First-principles data

When AlAuS2 (Cmme) is calculated with r²SCAN+rVV10, the layer electron affinity is 3.17 eV, the layer thickness between outermost nuclei is 2.55 Å, the layer spacing in the crystal is 4.24 Å and the shortest contact between layers is 3.25 Å.
When P2TeSe6 (R3) is calculated with r²SCAN+rVV10, the layer electron affinity is 4.27 eV, the layer thickness between outermost nuclei is 3.50 Å, the layer strain when freed is 0.0 %, the layer spacing in the crystal is 6.67 Å and the shortest contact between layers is 3.81 Å.